Calculations on FeMo2S4 (space group C2/c) with r2SCAN shifted to the HSE06 gap yield a refractive index at long wavelengths of 4.01, an electronic permittivity of 16.1, a refractive index at 589 nm of 4.29, a birefringence at long wavelengths of 0.636, a birefringence at 589 nm of 1.450 and an onset of direct absorption at 1 per μm of 1.17 eV.

Calculations on Pd5B2 on a Si(110) substrate with DFT (r2SCAN) yield an interface energy of -0.43 J/m².

With HSEsol, we obtain for ScLa2Y (space group P4/mmm) a lowest optical phonon at the zone centre (negative if imaginary) of -34.95 cm⁻¹.

With r2SCAN+U, we obtain for monoclinic Ba2CoSi2O7 an electron effective mass of 19.00 m_e.

With DFT (r2SCAN), we obtain for BaCu2Zn (space group Pmmn) a mean Bader basin volume (Ba) of 30.9 Å³, a mean Bader basin volume (Cu) of 19.2 Å³ and a mean Bader basin volume (Zn) of 20.1 Å³.

Calculations on rhombohedral lanthanum aluminate (space group R-3c) with DD-r2SCANH with spin-orbit coupling yield an excess of the least direct gap over the band gap by DD-r2SCANH of 0.02 eV.

With DFT (r2SCAN), we obtain for Nb2Pd5Pt5 (space group C2/m) an interband ε2 (0.5 eV) of 84, an interband ε2 (0.75 eV) of 67, an interband ε2 (1 eV) of 53, an interband ε2 (1.25 eV) of 48, an interband ε2 (1.5 eV) of 47 and an interband ε2 (2 eV) of 37.

With DFT (r2SCAN), we obtain for BaAgF6 (space group R-3m) a lowest optical phonon at the zone centre (negative if imaginary) of -141.8 cm⁻¹.

With DFT (r2SCAN), we obtain for ScPd4Sn (space group C2/m) a field gradient Vzz (Sc) of 1.23 ×10²¹ V/m², a field gradient's asymmetry (Sc) of 0.52, a quadrupole coupling size (Sc) of 6.54 MHz, a highest NQR line (Sc) of 1.36 MHz, a field gradient Vzz (Sn) of -7.17 ×10²¹ V/m² and a field gradient's asymmetry (Sn) of 0.37.

With DFT (r2SCAN), we obtain for Sr2PdCuAs2 (space group P-6m2) a nearest neighbours (Cu–As) of 2.46 Å, a nearest neighbours (Pd–As) of 2.46 Å and a nearest neighbours (Sr–Pd) of 3.29 Å.

Calculations on La2ScCu (space group P4mm) with DFT (PBEsol) yield a resistivity times mean free path, ρλ (along c) of 14.27 10⁻¹⁶ Ω m².

With PET-OMat-S+D3(BJ) (machine-learned potential), we obtain for a neutral W vacancy (next to 6 Se) in W3MoSSe7 (space group Cm) (24-atom cell, from the pure elements) a formation energy of 4.44 eV.

Calculations on Ca3CuGa3Ge2 (space group P-62m) with DFT (r2SCAN) yield a bulk modulus of 62 GPa.

With r2SCAN+rVV10, we obtain for NaPaSe2S (space group Cmcm) a formation energy of -1.55 eV/atom.

Calculations on SrAu2S2 (space group I41/amd) (at 300 K) with r2SCAN+rVV10 yield a frequency below which heat is carried (50%) of 35 cm-1 and a frequency below which heat is carried (90%) of 85 cm-1.

With DFT (r2SCAN), we obtain for La3Pd3Au (space group C2/m) a volume of 24.6 Å³/atom.

Calculations on orthorhombic EuScO3 with DFT (r2SCAN) yield a nearest neighbours (Sc–O) of 2.09 Å and a nearest neighbours (Eu–O) of 2.27 Å.

With DFT (PBEsol), we obtain for Rh4AlGaSi4 (space group C2/m) a density of states within about 0.4 eV of the Fermi level of 0.244 states/eV per atom, a shear modulus (Hill average) of 61.40 GPa, a Young's modulus (Hill average) of 165.7 GPa, a highest zone-centre vibration of the computed cell of 415.9 cm⁻¹, an energy of mixing from Rh2AlSi2 and Rh2GaSi2 in the P-3m1 structure of 0.097 meV/atom and a Poisson's ratio (Hill average) of 0.350.

With DFT (r2SCAN), we obtain for Fe2Pt2Cu3 (space group C2/m) (remark: metallic, and in good metals electrons carry most of the heat) a bulk over shear modulus of 3.29, a longitudinal sound speed of 4.55 km/s, a transverse sound speed of 2.11 km/s, a mean sound speed of 2.38 km/s, a Debye temperature of 302 K and a minimum lattice thermal conductivity of 0.89 W/(m K).

Calculations on Cs4V2Se7 (space group C2/m) with r2SCAN+rVV10 shifted to the HSE06 gap yield a calculated onset above band gap of 0.05 eV, an onset of direct absorption at 10 per μm of 1.72 eV, a direct absorption at 589 nm of 29 per μm and an efficiency of an ideal solar cell 0.5 μm thick by direct absorption of 31.1 %.

Calculations on As2P (space group P1) with DFT (r2SCAN) yield a distance to the next valence band of 0.09 eV.

With r2SCAN+rVV10 shifted to the HSE06 gap, we obtain for DyErAg2Te4 (space group Cmm2) (remark: 4f levels left out) a calculated onset above band gap of 0.51 eV, an onset of direct absorption at 10 per μm of 2.54 eV, a direct absorption at 589 nm of 2.8 per μm and an efficiency of an ideal solar cell 0.5 μm thick by direct absorption of 19.4 %.

With r2SCAN+rVV10, we obtain for Tl2Zr2SnSe6 (space group C2/m) a mean Bader basin volume (Tl) of 30.8 Å³, a mean Bader basin volume (Zr) of 13.8 Å³, a mean Bader basin volume (Sn) of 21.9 Å³ and a mean Bader basin volume (Se) of 33.2 Å³.

Calculations on NaGd3Ti2Sb2O14 (space group C2/m) with DFT (r2SCAN) yield a quadrupole coupling size (Sb) of 94.8 MHz and a highest NQR line (Sb) of 25.9 MHz.